Formula; Symmetry; System; observed; Functional; Remark; Result
Ag2HgSnS2Se2; Fmm2; -; -; GGA-PBEsol; doubtful; optical extinction coefficient at a wavelength of 589 nm 0.999
ZnO; F-43m; +3.38% shear strain between [110] and [001]; unstrained ZnO (wurtzite, P63mc): refractive index 2 (300 K); DD-RSH-CAM; -; "optical extinction coefficient at a wavelength of 589 nm 0.000; index of refraction n for 193 nm light 1.881; optical extinction coefficient at a wavelength of 193 nm 0.427"
SrCu2GeSe4; P3_221; -; -; GGA-PBEsol; doubtful: two programs disagree under PBEsol; optical extinction coefficient at a wavelength of 589 nm 1.147